Mg3Rh4Sn (space group R-3m); r2SCAN; width of the hyperbolic region 0.00 eV; average interband dielectric loss factor ε″ over the 800–2500 nm band 20
Ca2Cu3Ga2 (space group C2/m); r2SCAN; width of the hyperbolic region 0.00 eV; average interband dielectric loss factor ε″ over the 800–2500 nm band 42